DFT results

derived from r2SCAN and from the RPA on formation and cohesion (on r2SCAN's orbitals) run on Ga3AlN4 (Pmn21) finished: formation energy difference (RPA − DFT) = 0.02 eV/atom